Calculations on Gd3PuB24 (space group P4/mmm) with r²SCAN yield a magnetic moment of 0.00 μB per atom. With r²SCAN, we obtain for BaCrPuN4 (space group P-1) an electron effective mass of 9.00 electron masses. With r²SCAN, we obtain for ZrPdCu2 (space group Pmmn) a permittivity at 633 nm (ε1) of 5.0 and a permittivity at 633 nm (ε2) of 18. Calculations on a neutral As vacancy defect (site 2 of 7) in In7GaPAs7 (space group P1) (32-atom cell) with r²SCAN0 (remark: doubtful: the moment doesn't fit the electron count, so bands are partly filled on this k-mesh) yield a net spin moment of the cell of 0.501 μB and a largest spin moment on one atom of 0.090 μB.